Compound; Space group; System; Method; Remark; Result
ZrHf2N; Cmmm; uniaxial strain ∥ [010]: +1.2%; DFT-PBEsol; -; lowest optical phonon at the zone centre (negative if imaginary) 118.6 cm⁻¹
non-crystalline Si0.5Ta0.39Sc0.11O2.14; -; -; hybrid DFT (HSE06); a learned potential made the glass; theoretical gap with tail states 5.175 eV
Ag3Br3F; Cmcm; -; r2SCAN+rVV10; -; "colour CIELAB (L*) 35; colour CIELAB (a*) 21; colour CIELAB (b*) 1; colour CIELAB (C*) 21"
Rb3ErP2O8; P-3m1; (01-11)-oriented surface, top layer half a plane of Rb, then O; DFT (r2SCAN); -; outer atoms move out from slab middle (Rb) -0.65 Å